DFT results

At the HSE06+D3 level, rhombohedral sulfur shows a unit-cell volume (hexagonal axes, 18 atoms) of 467.5 Å³ and a volume per atom of 25.97 Å³.

According to DFT (r2SCAN), tetragonal Rh<sub>4</sub>Pd<sub>2</sub>Be<sub>5</sub> (I4/mmm) has a cell volume V of 243.3 Å³, a number of atoms in the cell of 22 and a volume per atom of 11.06 Å³.

At the DFT-PBEsol level, rhombohedral Cu<sub>2</sub>In (R3m) shows a unit-cell volume (hexagonal axes, 9 atoms) of 137.3 Å³.

According to hybrid DFT (HSE06), orthorhombic SiSO (I2<sub>1</sub>2<sub>1</sub>2<sub>1</sub>) has a volume of the conventional unit cell (Z = 4) of 225.1 Å³.

At the DFT-PBEsol level, orthorhombic sodium germanate (Cmc2<sub>1</sub>) shows a conventional cell volume (Z = 4) of 333.9 Å³.

According to PBE+U, monoclinic Li<sub>5</sub>Ni<sub>2</sub>Mn<sub>5</sub>O<sub>12</sub> (C2) has a unit cell volume of 448.8 Å³ and a number of atoms in the cell of 48.

At the DFT (r2SCAN) level, tetragonal BaNiGe (P4/nmm) shows a unit cell volume of 168.5 Å³ and a number of atoms in the cell of 6.

At the DFT (r2SCAN) level, GdMnCoCu3 (Amm2) shows a unit-cell volume of 179.9 Å³, a number of atoms in the cell of 12 and a volume per atom of 14.99 Å³.

At the DFT-PBEsol level, Ti7Cr (Cmmm) shows a unit-cell volume of 254.0 Å³ and a number of formula units Z of 2.

According to DFT-PBEsol, rhombohedral NaLi<sub>5</sub>Sn<sub>2</sub> (R3m) has a unit cell volume (hexagonal axes) of 911.5 Å³, a number of formula units Z of 6 and a volume per atom of 18.99 Å³.

According to PET-OMat-S (machine-learned potential), ilmenite nickel titanate (R-3) has a unit-cell volume (hexagonal axes, 30 atoms) of 311.2 Å³.

At the DFT-PBE level, rhombohedral Dy<sub>2</sub>Fe<sub>14</sub>Al<sub>3</sub> (R-3m) shows a volume of the conventional unit cell (hexagonal axes, Z = 3) of 778.1 Å³.

According to rev-vdW-DF2, trigonal Ti<sub>2</sub>Pt<sub>3</sub>S<sub>3</sub>Se<sub>7</sub> (P3m1) has a volume of the unit cell (15 atoms) of 309.8 Å³.

According to r2SCAN+rVV10, PtSn5Se4 (I4/mmm) has a volume of the conventional unit cell (20 atoms) of 496.0 Å³ and a volume per atom of 24.80 Å³.

According to DFT (r2SCAN), double perovskite strontium yttrium ruthenate has a cell volume of 273.6 Å³, a number of atoms in the cell of 20 and a volume per atom of 13.68 Å³.

At the r2SCAN+U level, monoclinic Rb<sub>2</sub>Cu<sub>2</sub>Mo<sub>3</sub>O<sub>12</sub> (C2/c) shows a volume of the unit cell (Z = 8) of 2643 Å³.

At the r2SCAN+rVV10 level, cubic ThNi<sub>2</sub> (Fd-3m) shows a conventional cell volume of 380.1 Å³, a number of formula units Z of 8 and a volume per atom of 15.84 Å³.

According to DFT (r2SCAN), trigonal TlTa(BO<sub>3</sub>)<sub>2</sub> (P-3) has a unit cell volume of 157.2 Å³ and a number of formula units Z of 1.

According to AM05, tetragonal magnesium orthogermanate (I-42m) has a unit-cell volume (14 atoms) of 192.1 Å³.

According to PET-OMAD-S (machine-learned potential), PdZn5 (P-62m) has a volume of the conventional unit cell (6 atoms) of 81.93 Å³.

At the MACE-MPA-0 (machine-learned potential) level, monoclinic LiMnF<sub>4</sub> (P2<sub>1</sub>/c) shows a unit cell volume of 141.2 Å³, a number of atoms in the cell of 12 and a volume per atom of 11.76 Å³.

At the DFT (r2SCAN) level, USi3 (Pm-3m) shows a cell volume V (4 atoms) of 65.24 Å³.

At the mBEEF level, BaOsN3 (Pmc21) shows a cell volume of 195.2 Å³, a number of formula units Z of 2 and a volume per atom of 19.52 Å³.

According to DFT (r2SCAN), cubic Li<sub>2</sub>SnSb (Fm-3m) has a conventional cell volume of 333.3 Å³ and a number of formula units Z of 4.